Simulation summary

Ir3NiSi2 (#115)
functional: r²SCAN
unit cell volume (6 atoms): 85.02 Å³
volume per atom: 14.17 Å³